Computed values

formula; space group; case; theory; result
titanium tungsten oxide (TiWO₅); Pmc2₁, #26; uniaxial strain ∥ [100]: +1.5%; DFT (PBEsol); computed direct gap E_g,dir 0.702 eV
ordered CsCd₀.₅Zn₀.₅Sb; Ibam, #72; -; r2SCAN+rVV10; "Drude plasma frequency 1.44 eV; Fermi velocity v_F (rms) 4.33 ×10⁵ m/s; ρ_0 × λ 122 ×10⁻¹⁶ Ω m²; minimum plasma frequency 0.27 eV; highest plasma frequency ω_p in any direction 1.76 eV; resistivity scaling figure of merit ρλ for the best axis 80.6 ×10⁻¹⁶ Ω m²"